Simulation summary

When ordered NiSe0.5S0.5 in Cmm2 is calculated with DFT-r2SCAN, the ΔEf is -0.33 eV atom⁻¹.
We ran r2SCAN+rVV10 on LaPrS3 in Pnma and found that its ΔEf is -2.49 eV atom⁻¹.
We ran SevenNet-0 (machine-learned potential) on Br4Cl2Na2Nb in C2/m and found that its ΔEf is -1.39 eV atom⁻¹.
We ran DFT-r2SCAN on BCsO11P2Zn4 in P21/m and found that its ΔEf is -2.20 eV atom⁻¹.
When KLiBaZnF6 in F-43m is calculated with DFT-r2SCAN, the ΔEf is -3.32 eV atom⁻¹.
When Cl2MnZn in C2/m is calculated with WC (remark: doubtful: it includes the strain energy of another functional's geometry), the ΔEf is -0.46 eV atom⁻¹.
We ran DFT-r2SCAN on bismuth dioxide in Pnna and found that its ΔEf is -1.10 eV atom⁻¹.
We ran HSE06+D3 on CuSiAsTe in R3m and found that its ΔEf is 0.00 eV atom⁻¹.
When ordered Ba0.5Sr0.5ZrO3 in I-42m is calculated with MACE-MPA-0 (machine-learned potential), the ΔEf is -3.38 eV atom⁻¹.
We ran r2SCAN+U on CeCo2CsF8 in R-3 and found that its ΔEf is -3.05 eV atom⁻¹.
When Sn6Ta6Zr in P6/mmm is calculated with DFT-r2SCAN, the ΔEf is -0.16 eV atom⁻¹.
When GeMg4O12PbV2 in I-42d is calculated with DFT-r2SCAN, the ΔEf is -2.53 eV atom⁻¹.
We ran r2SCAN+rVV10 on Bi2CdInRb in P21/m and found that its ΔEf is -0.28 eV atom⁻¹.
We ran DFT-r2SCAN on ZrFeSb in P63mc and found that its ΔEf is -0.40 eV atom⁻¹.
When La2NiO6Ru in R-3 is calculated with r2SCAN+U, the ΔEf is -2.59 eV atom⁻¹.
We ran r2SCAN-L on Te4VW in Cm (remark: doubtful: it includes the strain energy of another functional's geometry) and found that its ΔEf is -0.21 eV atom⁻¹.